First-principles data

Q: What does DFT-r2SCAN give for Ni5SnS (P4/mmm)?
A: The elastic constant (C11) is 256 GPa, the elastic constant (C12) is 157 GPa, the elastic constant (C13) is 134 GPa, the elastic constant (C33) is 264 GPa and the elastic constant (C44) is 59.3 GPa.

Task: estimate the DFT-r2SCAN result for Hf6In2S (Fm-3m).
Answer: elastic constant (C11) 172 GPa, elastic constant (C12) 85.2 GPa and elastic constant (C44) 59.1 GPa

Task: estimate the r2SCAN+U result for V6O7F5 (P1).
Answer: elastic constant (C24) -25.0 GPa, elastic constant (C25) -15.0 GPa, elastic constant (C26) -23.4 GPa, elastic constant (C34) -20.1 GPa, elastic constant (C35) -10.6 GPa and elastic constant (C36) -14.2 GPa

Q: What does r2SCAN+rVV10 give for monoclinic RbGaS2 (C2/c)?
A: The elastic constant (C46) is 0.0 GPa.

Q: What does DFT-r2SCAN give for MnPd6Ge (P4/mmm)?
A: The elastic constant (C11) is 197 GPa, the elastic constant (C12) is 153 GPa, the elastic constant (C13) is 154 GPa, the elastic constant (C33) is 195 GPa, the elastic constant (C44) is 72.5 GPa and the elastic constant (C66) is 67.9 GPa.

Q: What does DFT-r2SCAN give for cubic CaLaMg4 (F-43m)?
A: The elastic constant (C11) is 56.0 GPa, the elastic constant (C12) is 23.8 GPa and the elastic constant (C44) is 28.0 GPa.

Q: What does DFT-r2SCAN give for cubic Cu4Al (P2_13)?
A: The elastic constant (C11) is 200 GPa, the elastic constant (C12) is 118 GPa and the elastic constant (C44) is 67.8 GPa.

Task: estimate the r2SCAN+U+rVV10 result for trigonal Mn2RhO6 (P-31m).
Answer: elastic constant (C11) 288 GPa, elastic constant (C12) 125 GPa, elastic constant (C13) 20.1 GPa, elastic constant (C33) 48.6 GPa, elastic constant (C44) 11.6 GPa and elastic constant (C15) 4.5 GPa

Task: estimate the r2SCAN+U result for orthorhombic Cs2RbMnO4 (Imm2).
Answer: elastic constant (C44) 14.8 GPa, elastic constant (C55) 6.6 GPa and elastic constant (C66) 15.7 GPa

Q: What does DFT-r2SCAN give for orthorhombic Sc6Co5Ni (Cmmm)?
A: The elastic constant (C44) is 61.2 GPa, the elastic constant (C55) is 61.3 GPa and the elastic constant (C66) is 71.0 GPa.

Q: What does r2SCAN+rVV10 give for rhombohedral ScP2S6 (R3)?
A: The elastic constant (C15) is 3.5 GPa.

Q: What does r2SCAN+rVV10 give for monoclinic BaAgBiS3 (P2_1/m)?
A: The elastic constant (C46) is -1.5 GPa.

Task: estimate the DFT-r2SCAN result for monoclinic GeNb2O6 (Cc).
Answer: elastic constant (C11) 195 GPa, elastic constant (C12) 79.0 GPa, elastic constant (C13) 57.3 GPa, elastic constant (C22) 199 GPa, elastic constant (C23) 82.9 GPa and elastic constant (C33) 188 GPa

Task: estimate the DFT-r2SCAN result for tetragonal SrEuH2Cl2 (P4mm).
Answer: elastic constant (C11) 83.0 GPa, elastic constant (C12) 23.6 GPa, elastic constant (C13) 30.6 GPa, elastic constant (C33) 62.1 GPa, elastic constant (C44) 30.1 GPa and elastic constant (C66) 32.6 GPa

Task: estimate the r2SCAN+rVV10 result for triclinic C6H8Cl2CuN4 (P-1).
Answer: elastic constant (C44) 16.2 GPa, elastic constant (C55) 7.6 GPa, elastic constant (C66) 4.8 GPa, elastic constant (C14) -2.9 GPa, elastic constant (C15) -1.1 GPa and elastic constant (C16) 0.5 GPa

Q: What does DFT-r2SCAN give for MnCuSb (F-43m)?
A: The elastic constant (C11) is 124 GPa, the elastic constant (C12) is 64.1 GPa and the elastic constant (C44) is 47.7 GPa.

Task: estimate the DFT-r2SCAN result for tetragonal Sr2CuO2Se (P4/mmm).
Answer: elastic constant (C11) 192 GPa, elastic constant (C12) 64.8 GPa, elastic constant (C13) 29.8 GPa, elastic constant (C33) 120 GPa, elastic constant (C44) 26.5 GPa and elastic constant (C66) 65.5 GPa

Task: estimate the DFT-r2SCAN result for tetragonal Ca2Ni4IrSb3 (P-4m2).
Answer: elastic constant (C11) 149 GPa, elastic constant (C12) 52.5 GPa, elastic constant (C13) 95.3 GPa, elastic constant (C33) 157 GPa and elastic constant (C66) 27.4 GPa

Task: estimate the DFT-r2SCAN result for monoclinic MgCoZn12 (C2/m).
Answer: elastic constant (C44) 58.9 GPa, elastic constant (C55) 43.1 GPa, elastic constant (C66) 56.9 GPa, elastic constant (C15) 8.0 GPa, elastic constant (C25) -4.0 GPa and elastic constant (C35) 27.9 GPa

Q: What does DFT-r2SCAN give for Pd2PtZn4 (Cmmm)?
A: The elastic constant (C44) is 18.7 GPa, the elastic constant (C55) is 55.0 GPa and the elastic constant (C66) is 75.6 GPa.

Q: What does DFT-r2SCAN give for monoclinic Pd2Au3Ga2 (C2/m)?
A: The elastic constant (C44) is 57.0 GPa, the elastic constant (C55) is 30.9 GPa, the elastic constant (C66) is 27.8 GPa, the elastic constant (C15) is 2.1 GPa, the elastic constant (C25) is -11.2 GPa and the elastic constant (C35) is -3.3 GPa.

Task: estimate the DFT-r2SCAN result for YAu3Ga3 (P21/m).
Answer: elastic constant (C11) 117 GPa, elastic constant (C12) 92.6 GPa, elastic constant (C13) 89.9 GPa, elastic constant (C22) 148 GPa, elastic constant (C23) 77.1 GPa and elastic constant (C33) 155 GPa

Q: What does DFT-r2SCAN give for monoclinic Pd4Pt3In (C2/m)?
A: The elastic constant (C11) is 285 GPa, the elastic constant (C12) is 178 GPa, the elastic constant (C13) is 142 GPa, the elastic constant (C22) is 258 GPa, the elastic constant (C23) is 173 GPa and the elastic constant (C33) is 292 GPa.

Q: What does r2SCAN+rVV10 give for monoclinic Nb3Te4S2 (C2/m)?
A: The elastic constant (C44) is 34.1 GPa, the elastic constant (C55) is 21.8 GPa, the elastic constant (C66) is 28.8 GPa, the elastic constant (C15) is 5.5 GPa, the elastic constant (C25) is 3.9 GPa and the elastic constant (C35) is 27.7 GPa.